First-principles data

At the NEVPT2 level, CsLuCdTe3 [Cmcm] (ion: Co2+, site: Cd) shows an E(⁴T_1(F)) of Co²⁺ of 0.611 eV and a Co²⁺ ⁴T_1(P) band position of 2.19 eV.